Simulation summary

When magnesium substituting for lanthanum in double perovskite La2ZnTiO6 is calculated with r²SCAN with HSE06 band edges, the transition level (1-/1+) above E_v is 0.61 eV and the transition level (1-/1+) below E_c is 4.07 eV.